Simulation summary

When NpO2Br2 (space group I4/mmm, No. 139) is calculated with r²SCAN+rVV10, the elastic stiffness constant C11 is 234 GPa, the elastic stiffness constant C12 is 17.0 GPa, the elastic stiffness constant C13 is 6.2 GPa, the elastic stiffness constant C33 is 23.9 GPa, the elastic stiffness constant C44 is 8.8 GPa and the elastic stiffness constant C66 is 15.9 GPa.
We ran r2SCAN meta-GGA on Mn2Fe4Ge2C (space group Fmmm, No. 69) and found that its elastic stiffness constant C44 is 22.2 GPa and its elastic stiffness constant C55 is 47.9 GPa.
When K3NaMo2O8 (space group C2/c, No. 15) is calculated with r2SCAN meta-GGA, the elastic stiffness constant C44 is 16.3 GPa, the elastic stiffness constant C55 is 13.1 GPa, the elastic stiffness constant C66 is 19.6 GPa, the elastic stiffness constant C15 is 3.2 GPa, the elastic stiffness constant C25 is 3.8 GPa and the elastic stiffness constant C35 is 4.8 GPa.
When Mn2GaCrO6 (space group P1, No. 1) is calculated with r²SCAN+U, the elastic stiffness constant C24 is -4.0 GPa, the elastic stiffness constant C25 is -16.5 GPa, the elastic stiffness constant C26 is 7.6 GPa, the elastic stiffness constant C34 is 20.7 GPa, the elastic stiffness constant C35 is -4.3 GPa and the elastic stiffness constant C36 is 3.3 GPa.
When Ca2NiPt3Ge4 (space group P-4m2, No. 115) is calculated with r2SCAN meta-GGA, the elastic stiffness constant C11 is 158 GPa, the elastic stiffness constant C12 is 73.1 GPa, the elastic stiffness constant C13 is 108 GPa, the elastic stiffness constant C33 is 169 GPa, the elastic stiffness constant C44 is 35.7 GPa and the elastic stiffness constant C66 is 16.7 GPa.
When LaSiBO5 stillwellite (space group P3_1, No. 144) is calculated with r2SCAN meta-GGA, the elastic stiffness constant C15 is -2.6 GPa.
We ran r²SCAN+rVV10 on C4H10O (space group P1, No. 1) and found that its elastic stiffness constant C44 is 10.7 GPa, its elastic stiffness constant C55 is 5.5 GPa, its elastic stiffness constant C66 is 5.6 GPa, its elastic stiffness constant C14 is -2.0 GPa, its elastic stiffness constant C15 is 1.2 GPa and its elastic stiffness constant C16 is -0.2 GPa.
We ran r²SCAN+rVV10 on Ag(BF4)2 (space group C2/m, No. 12) (remark: elastically unstable) and found that its elastic stiffness constant C44 is -4.4 GPa, its elastic stiffness constant C55 is 25.7 GPa, its elastic stiffness constant C66 is 2.3 GPa, its elastic stiffness constant C15 is -11.7 GPa, its elastic stiffness constant C25 is 25.6 GPa and its elastic stiffness constant C35 is -2.4 GPa.